## AgCsPdSe2 (Imm2)
r²SCAN results
ΔEf: -0.5 eV atom⁻¹